DFT results

orthorhombic Hf₂Ga₃ in Fdd2, No. 43 / DFT-r2SCAN / mean atoms-in-molecules (AIM) charge on Hf 1.27 e / mean atoms-in-molecules (AIM) charge on Ga -0.85 e
hexagonal Sc₃Mg₃PdPt₂ in P6̄2m, No. 189 / DFT-r2SCAN / mean atoms-in-molecules (AIM) charge on Sc 1.58 e / mean atoms-in-molecules (AIM) charge on Mg 1.46 e / mean atoms-in-molecules (AIM) charge on Pd -3.21 e / mean atoms-in-molecules (AIM) charge on Pt -2.96 e